Calculated properties

crystal, symmetry, system, theory, remark, result, expt.
L12 YPt₃, "Pm3̄m, cubic", "(001) biaxial strain, ε = -1%", PET-OMAD-S (machine-learned potential), without LO-TO splitting, highest phonon wavenumber at q = 0 (without LO–TO splitting) 205 1/cm, -
rhombohedral Hf₃ZrOs₅Sn, "R3̄m, rhombohedral", -, r²SCAN, -, K0 234 GPa, -
Na3CuMn2Te4, Cm, -, r²SCAN, -, maximum atomic magnetic moment μ_max 4.25 μB; Js 0.00 T; magnetic energy difference ΔE = E_other − EFM (lowest-energy other order) -89.6 meV per magnetic atom, -
Ba2IrPtGa2, P21, (10-1) surface, r2SCAN+rVV10, -, vacuum work function 2.28 eV, -
trigonal Th₂N₂S, "P3̄m1, trigonal", -, HSE, -, formation energy -2.16 eV atom⁻¹, -
monoclinic thallium antimony sulfide (TlSbS₂), "C2/c, monoclinic", -, r2SCAN+rVV10, -, static relative permittivity 63.8, TlSbS2 (P-1): static permittivity = 11.891 (300 K)
Sc3GaO6, R3, at 4 GPa, PBE0, -, calculated energy band gap 7.15 eV, -
Ti2HfCN2, I4/mmm, "V substituting for Ti, 1 in 10", GGA-PBE, -, energy of substitution 1.49 eV, -
Ce2Ni2Sn, Immm, -, r²SCAN, -, formation energy -0.50 eV atom⁻¹, -
delta′-LiAl₃, -, -, GGA-PBE, -, K0 64 GPa, -
rhombohedral Ba₂Ga₂H₉F, "R3, rhombohedral", -, HSE, -, calculated energy band gap 4.38 eV, -
rock-salt SrTe, Fm-3m, -, HSE, -, magnetic moment 0.00 Bohr magnetons per atom, -
orthorhombic CsLaMgTe₂S, "Cmcm, orthorhombic", -, r²SCAN, -, formation energy -1.68 eV atom⁻¹, -
trigonal scandium iodide (ScI₃), "P3̄1m, trigonal", -, PBE+D3(BJ), -, static relative permittivity 9.6, -
hexagonal Mg₃ScB₈, "P6/mmm, hexagonal", -, PET-OMAD-S (machine-learned potential), -, formation energy -0.32 eV atom⁻¹, -
tetragonal TiMn₄Cu₂Sn, "I4/mmm, tetragonal", -, r2SCAN+rVV10, -, maximum atomic magnetic moment μ_max 3.62 μB; Js 1.24 T; magnitude of the spin polarisation of the Fermi-level density of states 33 %, -